First-principles data

We ran GW (G0W0@r2SCAN) on Tl₃ScF₆ (Fm3̄m, no. 225) and found that its calculated E_g^dir is 5.85 eV, its Z_VBM is 0.80, its QP renormalization factor Z_CBM is 0.85, its calculated band gap in the presence of spin-orbit coupling is 5.17 eV and its calculated minimum direct band gap with spin-orbit coupling is 5.55 eV. When Ti₃Ga(100) surface (Pmmn, no. 59) (t_film = 4.6 Å) is calculated with DFT-HSE06, the electronic density of states near the Fermi level (within about 0.2 eV) is 1.150 states/eV per atom. We ran DFT-r2SCAN on BaRhIrGa₂ (I4̄m2, no. 119) and found that its interband part of Im ε(ω) at a photon energy of 3 eV is 9.8 and its interband part of Im ε(ω) at a photon energy of 5 eV is 6.4. When V2FePtN (P4/mmm) is calculated with DFT-r2SCAN, the mean V Bader volume is 9.2 Å3, the mean Fe Bader volume is 10.1 Å3, the mean Pt Bader volume is 22.1 Å3 and the mean N Bader volume is 9.1 Å3. We ran DFT-r2SCAN on CsRb2ZnF6 (P21/c) and found that its calculated band gap E_g of the nonmetallic spin channel is 6.58 eV. When antisite N on the Ge sublattice (NGe) in BeGeN₂ (Pna2₁, no. 33) is calculated with r2SCAN with HSE06 band edges, the E_ZPL (hole capture, initial charge -1) is 2.95 eV, the reorganization energy for hole capture by the q = -1 defect is 0.57 eV, the mean phonon energy E_ph for capture of a hole by the -1 charge state is 72 meV, the S (Huang–Rhys, lower bound) for h⁺ capture at q = -1 is 7.9, the classical barrier for nonradiative hole capture in charge state -1 is 2.51 eV and the luminescence band maximum for radiative capture of a hole by the defect with charge -1 is 2.39 eV. When K2CdTl3 (Cm) is calculated with DFT-r2SCAN, the DOS at the Fermi level (SOC included) is 0.37 per eV per atom. When La₁₂Fe₆Sn (Im3̄, no. 204) is calculated with DFT-r2SCAN, the DOS at the Fermi level (SOC included) is 0.95 per eV per atom. When TiRu₂Al₅ (Cm, no. 8) is calculated with DFT-r2SCAN, the average distance from the Ru site to its 11 nearest neighbors is 2.667 Å. When Pt2Cu (Cmcm) is calculated with DFT-r2SCAN, the Re ε_r at 633 nm wavelength is -20 and the imaginary part of the dielectric function at 633 nm is 27. We ran r2SCAN+D3(BJ) on Ca2ClFAt2 (P-4m2) and found that its calculated bandgap is 3.82 eV. We ran DFT-r2SCAN on Mn₂Ni₉In (P4/mmm, no. 123) and found that its interband part of Im ε(ω) at a photon energy of 0.5 eV is 44, its interband part of Im ε(ω) at a photon energy of 0.75 eV is 38, its interband part of Im ε(ω) at a photon energy of 1 eV is 33, its interband part of Im ε(ω) at a photon energy of 1.25 eV is 32, its interband part of Im ε(ω) at a photon energy of 1.5 eV is 27 and its interband part of Im ε(ω) at a photon energy of 2 eV is 25. When Sc₃AsTe₃ (P6₃/m, no. 176) is calculated with r2SCAN+rVV10, the ⟨q_Bader⟩(Sc) is 1.67 e, the ⟨q_Bader⟩(As) is -1.68 e and the ⟨q_Bader⟩(Te) is -1.11 e. We ran r2SCAN+rVV10 on Te₀.₅Sb₀.₂₇Ga₀.₁₇Se₀.₀₆ glass (remark: a learned potential made the glass; this method failed its lab check; its conductivities tend to be low) and found that its thermal conductivity (Allen-Feldman, 600 K) is 0.150 W/m-K. We ran DFT-r2SCAN on YNi₄Au (F4̄3m, no. 216) and found that its site-averaged Ni spin moment (incl. induced contributions) is 0.34 Bohr magnetons. When HfZrIr₆ (P4/mmm, no. 123) is calculated with DFT-r2SCAN, the intensity reflection coefficient at 450 nm is 49 %, the intensity reflection coefficient at 550 nm is 47 %, the intensity reflection coefficient at 633 nm is 53 % and the intensity reflection coefficient at 650 nm is 53 %.